Computed values

At the r2SCAN level, BaCaB4O8 in P2 shows a cell volume of 175.0 Å³ and a number of formula units Z of 1.

According to r2SCAN, Mg13In16 in I-43m has a cell volume (Z = 2) of 1378 Å³.

According to PET-OMat-S (machine-learned potential), Co6Ag in P-3m1 has a cell volume (Z = 2) of 166.8 Å³.

At the SCAN level, K2Ge2Br4ICl in Pm shows a cell volume of 342.2 Å³ and a number of formula units Z of 1.

At the PET-OMat-S (machine-learned potential) level, TaCo8 in I4/mmm shows a cell volume (18 atoms) of 207.0 Å³.

According to r²SCAN+U, LuCoI4F in P-42c has a cell volume of 550.6 Å³ and a number of atoms in the cell of 14.

According to PBEsol+D3(BJ), CdMgTe2 in P3m1 has a cell volume of 131.9 Å³, a number of atoms in the cell of 4 and a volume per atom of 32.99 Å³.

According to r2SCAN, CuIrPt2Ni4Al8 in C2/m has a cell volume of 411.4 Å³ and a number of atoms in the cell of 32.

At the MACE-MPA-0 (machine-learned potential) level, CdZnTeSe in I212121 shows a cell volume of 475.9 Å³ and a number of formula units Z of 4.

According to r2SCAN, low-cristobalite AlPO4 in C2221 has a cell volume (Z = 4) of 353.5 Å³.

At the r2SCAN level, Na2HfSi2O7 in P-1 shows a cell volume (Z = 2) of 296.9 Å³ and a volume per atom of 12.37 Å³.

At the r2SCAN level, Cu2BeGeSe4 in I-42m shows a cell volume (Z = 2) of 324.8 Å³.

At the r2SCAN level, NbVInC in P-3m1 shows a cell volume of 117.2 Å³, a number of formula units Z of 2 and a volume per atom of 14.64 Å³.

At the HSE06 level, tetragonal YNbO4 in I41/a shows a cell volume (Z = 4) of 294.9 Å³ and a volume per atom of 12.29 Å³.

According to GAM, NaPrRuH6 in P4/nmm has a cell volume of 211.9 Å³, a number of atoms in the cell of 18 and a volume per atom of 11.77 Å³.

At the r²SCAN+rVV10 level, Rb2NaAsBr6 in Fm-3m shows a cell volume of 1290 Å³ and a number of formula units Z of 4.